Simulation summary

r²SCAN+rVV10 predicts that IrPbCl₆ (#2) has an avg. Bader charge (Pb) of 1.36 e, an avg. Bader charge (Ir) of 1.23 e and an avg. Bader charge (Cl) of -0.43 e. r²SCAN+rVV10 shifted to the HSE06 gap gives P4O9 (R-3c) a direct absorption edge (α = 1 μm⁻¹) of 7.00 eV, a calculated offset of the absorption onset above the band gap of 0.08 eV, a direct absorption edge (α = 10 μm⁻¹) of 7.36 eV, an α_dir(589 nm) of 0.00 per μm and a maximum theoretical PV efficiency for a 0.5-micrometer-thick absorber (direct absorption only) of 0.0 %. r²SCAN+rVV10 gives OsAsS (#4) an average volume per atom of 16 Å3/atom. r2SCAN meta-GGA predicts that SrN₃F (#11) has an electron effective mass of 1.40 m_0. LAK gives Rh₂IrMg₆ (#164) an average DOS within approximately ±0.2 eV of the Fermi level of 0.310 states/eV per atom. r2SCAN meta-GGA predicts that TaFe4In (F-43m) has a density of states at the Fermi energy including spin-orbit interaction of 0.39 per eV per atom. r2SCAN meta-GGA gives Tb₄CBi₂ (#139) a crystal density of 9.38 g/cm3, an energy above the lowest-energy combination of other phases of 1 meV/atom and a total DOS at the Fermi energy of 0.71 per eV per atom. full matrix elements in PBEsol, on HSE06's bands gives γ-CuBr (#216) a mobility of electrons from a full-matrix-element calculation of 220 cm2/V·s and a full-matrix-element hole mobility of 28 cm2/V·s. r2SCAN meta-GGA predicts that Cu₄Y₃Si₄ (#71) has a lightness in the CIE L*a*b* color space of 74, a color coordinate a* of 2, a CIELAB b* of -1 and a C* (CIELAB color) of 2. revPBE+D3 predicts that ZnSe has a top Γ-point phonon frequency ν_max with the long-range dipole-dipole (LO-TO) correction of 253 cm-1 and a Γ-point LO phonon wavenumber of 253 cm-1. When it is measured, the zone-centre LO phonon is 250 cm⁻¹ (zincblende). HISS gives NbRh3 (Pm-3m) (-3% biaxial strain in the (111) plane) a softest optical mode frequency at q = 0 (negative if unstable) of 147.9 cm-1. r2SCAN meta-GGA predicts that In₂Pt₉Sb (#123) has an electric field gradient Vzz at In of 0.07 ×10²¹ V/m², a quadrupole asymmetry parameter for indium of 0.00, a magnitude of e²qQ/h at the In site of 1.21 MHz, a position of the highest-frequency peak in the indium NQR spectrum of 0.202 MHz, an electric field gradient Vzz at Sb of 0.57 ×10²¹ V/m² and a quadrupole asymmetry parameter for antimony of 0.00. r²SCAN+U predicts that LiTi₇V₇O₂₈S (#1) has an average volume per atom of 12 Å3/atom. r²SCAN + spin-orbit coupling gives electrons in Rh2WO6 (P42/mnm) (remark: The undoped crystal's own electrons and holes change the coefficient by 10 μV/K or more up to 10¹⁹ per cm³ at 300 K, up to 10²⁰ at 600 K and up to 10²⁰ at 900 K, and the second set's often at heavier doping and lower temperature too. Those values hang on the gap, and on giving electrons and holes the same relaxation time. r2SCAN usually makes a gap too narrow. HSE06 gives these bands a gap of 1.21 eV) a peak thermoelectric power factor per relaxation time at 600 K for a thermopower magnitude of 100 μV/K or more of 14 ×10¹⁰ W/(m K² s). r²SCAN+rVV10 with HSE06 band edges gives a SiO₂(100) [I-42d]/P₂O₅(100) stack an Ev(SiO₂) - Ev(P₂O₅) of -1.63 eV and an Ec(SiO₂) - Ec(P₂O₅) of -1.41 eV. r2SCAN meta-GGA predicts that In2PaVO8 (Cmmm) has a first-neighbor distance r(V–O) of 1.87 Å, a first-neighbor distance r(Pa–O) of 2.09 Å and a first-neighbor distance r(In–O) of 2.15 Å.